Simulation summary

Task: estimate the r2SCAN meta-GGA result for trigonal K3TlSe2O6 (P-3, #147).
Answer: ΔHf -1.41 eV atom⁻¹

Task: estimate the DFT (PBEsol) result for Sr3Ca3SiS8 (R-3m).
Answer: ΔHf -1.82 eV atom⁻¹

Q: What does r²SCAN+U give for Gd2V2O7 (C2)?
A: The ΔHf is -3.09 eV atom⁻¹.

Q: What does r2SCAN meta-GGA give for Sc4AsS3 (I4/mmm)?
A: The ΔHf is -1.99 eV atom⁻¹.

Task: estimate the r²SCAN+U result for triclinic V2AlScO6 (P1, #1).
Answer: ΔHf -3.04 eV atom⁻¹

Task: estimate the r2SCAN meta-GGA result for orthorhombic BeLi2GeS4 (Pna21, #33).
Answer: ΔHf -1.08 eV atom⁻¹

Task: estimate the optB86b-vdW result for orthorhombic NaGe3P3 (Pmc21, #26).
Answer: ΔHf -0.19 eV atom⁻¹

Q: What does rMS-RPBEl give for TiGeO4 (Pmn21) (remark: doubtful: it includes the strain energy of another functional's geometry)?
A: The ΔHf is -2.18 eV atom⁻¹.

Task: estimate the r2SCAN meta-GGA result for rhombohedral HfSc2Li2C2O2 (R-3m, #166).
Answer: ΔHf -1.83 eV atom⁻¹

Task: estimate the r2SCAN meta-GGA result for rhombohedral Co3FeTa2 (R-3m, #166).
Answer: ΔHf -0.10 eV atom⁻¹

Task: estimate the r²SCAN+rVV10 result for monoclinic IrAlMgNaO6 (C2, #5).
Answer: ΔHf -1.96 eV atom⁻¹

Q: What does r2SCAN meta-GGA give for tetragonal Mn3MoV4 (P4/mmm, #123)?
A: The ΔHf is -0.18 eV atom⁻¹.

Task: estimate the r2SCAN meta-GGA result for hexagonal InVNbC (P63mc, #186).
Answer: ΔHf -0.46 eV atom⁻¹

Q: What does DFT-LDA give for tetragonal MoTi2Mg (P4/mmm, #123)?
A: The ΔHf is -0.03 eV atom⁻¹.

Task: estimate the HSE06 hybrid DFT result for β1-UK2F6.
Answer: ΔHf -3.63 eV atom⁻¹

Task: estimate the r2SCAN meta-GGA result for orthorhombic Ga3Zn2Ni7 (Fmmm, #69).
Answer: ΔHf -0.31 eV atom⁻¹